DFT results

Cu1 La1 Pd1 in C2/m / r2SCAN / La-site Vzz 4.25 ×10²¹ V/m² / EFG asymmetry parameter η at the La site 0.38 / La quadrupolar coupling magnitude 21.2 MHz / highest La NQR frequency 4.47 MHz / Pd-site Vzz 7.85 ×10²¹ V/m² / EFG asymmetry parameter η at the Pd site 0.25